Simulation summary

crystal  symmetry  method  result
triclinic GaPOSeS2  P1, No. 1  MACE-MPA-0 (machine-learned potential)  unit-cell volume 139.2 Å³; number of atoms in the cell 6
hexagonal Nb5C6  P63/mcm, No. 193  SevenNet-l3i5 (machine-learned potential)  volume of the conventional unit cell (Z = 2) 273.0 Å³; volume per atom 12.41 Å³
triclinic Ta10NiIr  P-1, No. 2  DFT-PBEsol  cell volume V 201.0 Å³; number of formula units Z 1
tetragonal Zn5SeTe4  I-4m2, No. 119  CAM-B3LYP  unit cell volume 556.4 Å³; number of atoms in the cell 20; volume per atom 27.82 Å³
W2MoS9  Cmmm  PET-OMAD-S (machine-learned potential)  unit cell volume 647.7 Å³; number of formula units Z 2
trigonal NaSbTe2  P3m1, No. 156  PET-OMat-S (machine-learned potential)  volume of the conventional unit cell 164.3 Å³; number of formula units Z 1; volume per atom 41.08 Å³
orthorhombic LaAu3O6  Pmmn, No. 59  DFT-r2SCAN  unit cell volume (20 atoms) 305.2 Å³
cubic HfMnRhGe  F-43m, No. 216  DFT-r2SCAN  unit cell volume 230.5 Å³; number of formula units Z 4
trigonal Cs2PtC2  P-3m1, No. 164  rSCAN  unit cell volume 146.6 Å³; number of formula units Z 1
orthorhombic Nb2PSe10  P21212, No. 18  r2SCAN+rVV10  conventional cell volume 1478 Å³; number of atoms in the cell 52
orthorhombic VTaSi2  Pmmm, No. 47  DFT-r2SCAN  unit cell volume (Z = 1) 56.93 Å³; volume per atom 14.23 Å³
tetragonal CaAu6Ge2  P4/mmm, No. 123  DFT-r2SCAN  cell volume 172.8 Å³; number of formula units Z 1
monoclinic Sr2Ga3Si2  C2/m, No. 12  DFT-r2SCAN  cell volume V 327.3 Å³; number of atoms in the cell 14
monoclinic C5FeSe5  C2/c, No. 15  rVV10  unit cell volume (Z = 4) 1069 Å³
tetragonal La4Ni2Zn2BC  I4/mmm, No. 139  DFT-r2SCAN  volume of the conventional unit cell (20 atoms) 435.5 Å³
Na6Ni3Si34  R-3m  DFT-HSE06  unit cell volume (hexagonal axes, 129 atoms) 2377 Å³
hexagonal BaRu  P63/mmc, No. 194  DFT (LDA)  volume of the unit cell (Z = 2) 111.4 Å³
tetragonal LiTb4Ni  P4/mcc, No. 124  DFT-r2SCAN  cell volume 316.4 Å³; number of formula units Z 2; volume per atom 26.37 Å³
trigonal ZrSSe  P3m1, No. 156  DFT (LDA)  conventional cell volume (Z = 1) 67.15 Å³
tetragonal La2YAu2  P4/mbm, No. 127  DFT-r2SCAN  cell volume 282.2 Å³; number of atoms in the cell 10; volume per atom 28.22 Å³
cubic Pb2ScBiO6  Fm-3m, No. 225  MACE-MPA-0 (machine-learned potential)  unit cell volume 586.4 Å³; number of formula units Z 4
tetragonal Ta8Cd  I4/mmm, No. 139  PET-OMAD-S (machine-learned potential)  conventional cell volume 321.5 Å³; number of formula units Z 2; volume per atom 17.86 Å³
Cd3Ga2Te6  C2  DFT-r2SCAN  unit cell volume 740.1 Å³; number of atoms in the cell 22; volume per atom 33.64 Å³
tetragonal cadmium telluride (CdTe)  P42/mnm, No. 136  Stillinger-Weber (force field)  volume of the conventional unit cell 294.4 Å³; number of formula units Z 4